Simulation summary

| crystal | symmetry | case | theory | remark | magnetization M [μ_B/atom] | experiment |
|---|---|---|---|---|---|---|
| tetragonal Al1 Au1 V2 | I4/mmm | - | r2SCAN | - | 0.0 | - |
| orthorhombic RbOH (rubidium hydroxide) | Cmc2_1 | - | r2SCAN | - | 0.0 | - |
| LaCe2Ge | P21/m | - | r2SCAN | - | 0.0 | - |
| NdPtSi | I41md | - | r2SCAN | 4f moments left out | 0.0 | - |
| tetragonal O4 Sn2 Ti1 | P4_2/mbc | - | r2SCAN | - | 0.0 | - |
| monoclinic Cr1 Se3 V1 | P2_1/m | - | r2SCAN | - | 0.0 | - |
| manganese aluminium boride MAB phase | Cmmm | - | LAK | - | 0.9 | - |
| trigonal Pt3 S4 Se6 V2 | P3m1 | (0001) biaxial strain, ε = +0.75% | HSE06+D3(BJ) | - | 0.1 | - |
| cubic Laves phase GdFe2 | - | - | PBE | - | 1.2 | saturation moment per atom = 1.2 μB (C15 Laves (MgCu2 type)) |
| Fe2SiO4 | R-3 | - | r2SCAN+U | - | 0.0 | - |
| double perovskite LiBa2OsO6 | - | - | r2SCAN | - | 0.1 | - |
| rhombohedral Sc2C (discandium carbide) | R-3m | - | r2SCAN | - | 0.1 | - |